DFT results

formula & symmetry & system & theory & remark & result \\
\hline
a-Te-As-Ge-Se (39 at.% As, 17 at.% Ge and 4.8 at.% Se, balance Te) & - & - & r2SCAN+D3 & a learned potential made the glass & formation energy E$_f$ 0.081 eV per atom \\
PtTi$_7$C$_5$ & Cm, no. 8 & close pair & r2SCAN+SOC & doubtful: it includes the strain energy of another functional's geometry & defect pairing energy (negative when pairing is favourable) 0.865 eV \\
Zr$_5$Si$_3$ contact on Si(111), with N segregated at the interface & - & - & r2SCAN with HSE06 band edges & this method failed its lab check & electron barrier height 0.52 eV; hole barrier height 0.60 eV \\
PtIr$_5$ & Cmmm, no. 65 & -1% biaxial strain in the (001) plane & HSE06 & - & lowest Γ-point phonon frequency excluding acoustic modes (imaginary reported as negative) 116.1 cm⁻¹ \\